Calculated properties

Calculations on P41212 SiO2(100) on F-43m CdS(110) with r2SCAN+rVV10 yield a shortest distance across of 2.13 Å.